Simulation summary

crystal	symmetry	method	remark	Pugh ratio (K/G)	longitudinal elastic wave velocity (vl) [km s⁻¹]	transverse sound velocity [km s⁻¹]	average sound velocity [km s⁻¹]	TD [K]	lower limit of lattice thermal conductivity [W m⁻¹ K⁻¹]
ScTa₂C₂ (scandium tantalum carbide)	C2/c	DFT-r2SCAN	metallic, and in good metals electrons carry most of the heat	1.94	5.71	3.15	3.51	438	1.2